Simulation summary

formula & space group & theory & result \\
\hline
Y2PdAuGa4 & Amm2 & r2SCAN & Fermi-level density of states g(E_F) in the presence of SOC 0.25 per eV per atom \\
Ir2ZrAl & I4/mmm & r2SCAN & Fermi-level density of states g(E_F) in the presence of SOC 0.22 per eV per atom; binding energy per atom relative to free atoms (SOC included) 6.47 eV/atom \\
HfCuSi & Pnma & r2SCAN & Fermi-level density of states g(E_F) in the presence of SOC 0.39 per eV per atom; binding energy per atom relative to free atoms (SOC included) 5.49 eV/atom \\
rhombohedral Sr2Pt7 & R-3m & r2SCAN & Fermi-level density of states g(E_F) in the presence of SOC 0.45 per eV per atom \\
Zr2MoAu & P4/mmm & r2SCAN & Fermi-level density of states g(E_F) in the presence of SOC 0.78 per eV per atom \\
orthorhombic Sc5Sn2Bi2 & Cmce & r2SCAN & Fermi-level density of states g(E_F) in the presence of SOC 0.61 per eV per atom \\
tetragonal La2Sc2CBi2 & I4/mmm & r2SCAN+rVV10 & Fermi-level density of states g(E_F) in the presence of SOC 0.61 per eV per atom \\
orthorhombic Y2PdSn & Amm2 & r2SCAN & Fermi-level density of states g(E_F) in the presence of SOC 0.48 per eV per atom \\
cubic Hf3ZrC4 & Pm-3m & r2SCAN & Fermi-level density of states g(E_F) in the presence of SOC 0.12 per eV per atom; binding energy per atom relative to free atoms (SOC included) 7.83 eV/atom \\
tetragonal Ca5RhAu4 & P4/mmm & r2SCAN & Fermi-level density of states g(E_F) in the presence of SOC 0.51 per eV per atom \\
tetragonal Pd2TiSn & P4/mmm & r2SCAN & Fermi-level density of states g(E_F) in the presence of SOC 0.32 per eV per atom \\
Ra3Tc2O9 & R-3m & r2SCAN & Fermi-level density of states g(E_F) in the presence of SOC 0.31 per eV per atom \\
hexagonal Zr4C2SbP & P-6m2 & r2SCAN & Fermi-level density of states g(E_F) in the presence of SOC 0.54 per eV per atom \\
monoclinic La8PtSn2 & C2/m & r2SCAN & Fermi-level density of states g(E_F) in the presence of SOC 0.93 per eV per atom \\
orthorhombic Pd2RuTe2 & Ibam & r2SCAN & Fermi-level density of states g(E_F) in the presence of SOC 0.46 per eV per atom \\
ZrCoIr & Imma & r2SCAN & Fermi-level density of states g(E_F) in the presence of SOC 0.62 per eV per atom; binding energy per atom relative to free atoms (SOC included) 6.13 eV/atom \\